DFT results

scandium indium telluride ScInTe2 (Cm) by TM → calculated VBM–CBM gap 0.0 eV
Te4Sb3AsCl4 (Cm) by DD-RSH-CAM → calculated VBM–CBM gap 1.1 eV
indium aluminum arsenide In7AlAs8 (F-43m) by r2SCAN+rVV10 → calculated VBM–CBM gap 0.4 eV
magnesium indium nitride Mg2InN (P63/mmc) by HSE12s → calculated VBM–CBM gap 0.0 eV